Calculated properties

| crystal | symmetry | method | result |
|---|---|---|---|
| Y5CoZn4 | P4/mmm | r2SCAN | states at the Fermi level per eV per atom of its element (Y 4d) 1.05; states at the Fermi level per eV per atom of its element (Co 3d) 0.21; states at the Fermi level per eV per atom of its element (Zn 3d) 0.019 |
| Ba2AlBi2 | Ibam | r²SCAN+rVV10 | states at the Fermi level per eV per atom of its element (Ba 5d) 0.67; states at the Fermi level per eV per atom of its element (Al 3p) 0.14; states at the Fermi level per eV per atom of its element (Bi 6s) 0.015; states at the Fermi level per eV per atom of its element (Bi 6p) 0.25 |
| Zr2InGa2 | P4/mbm | r2SCAN | states at the Fermi level per eV per atom of its element (Zr 4d) 0.64; states at the Fermi level per eV per atom of its element (In 5s) 0.027; states at the Fermi level per eV per atom of its element (In 5p) 0.084; states at the Fermi level per eV per atom of its element (Ga 4s) 0.004; states at the Fermi level per eV per atom of its element (Ga 4p) 0.089 |
| Ta3Cr8Si8 | Pnma | r2SCAN | states at the Fermi level per eV per atom of its element (Ta 5d) 0.55; states at the Fermi level per eV per atom of its element (Cr 3d) 0.91; states at the Fermi level per eV per atom of its element (Si 3p) 0.097 |
| SrAu3Ga | P63/mmc | r2SCAN | states at the Fermi level per eV per atom of its element (Sr 4d) 0.32; states at the Fermi level per eV per atom of its element (Au 5d) 0.066; states at the Fermi level per eV per atom of its element (Ga 4s) 0.10; states at the Fermi level per eV per atom of its element (Ga 4p) 0.43 |
| EuTh4As5 | C2/m | r²SCAN+rVV10 | states at the Fermi level per eV per atom of its element (Eu 5d) 0.27; states at the Fermi level per eV per atom of its element (Eu 4f) 0.66; states at the Fermi level per eV per atom of its element (Th 6d) 0.59; states at the Fermi level per eV per atom of its element (Th 5f) 0.29; states at the Fermi level per eV per atom of its element (As 4s) 0.003; states at the Fermi level per eV per atom of its element (As 4p) 0.087 |
| SrAu2In3 | C2/m | r2SCAN | states at the Fermi level per eV per atom of its element (Sr 4d) 0.41; states at the Fermi level per eV per atom of its element (Au 5d) 0.073; states at the Fermi level per eV per atom of its element (In 5s) 0.058; states at the Fermi level per eV per atom of its element (In 5p) 0.43 |
| Nd3Bi7 | Immm | r²SCAN+rVV10 | states at the Fermi level per eV per atom of its element (Nd 5d) 0.40; states at the Fermi level per eV per atom of its element (Bi 6s) 0.034; states at the Fermi level per eV per atom of its element (Bi 6p) 0.53 |
| ScMg5In2 | Amm2 | r2SCAN | states at the Fermi level per eV per atom of its element (Sc 3d) 1.14; states at the Fermi level per eV per atom of its element (In 5s) 0.036; states at the Fermi level per eV per atom of its element (In 5p) 0.38 |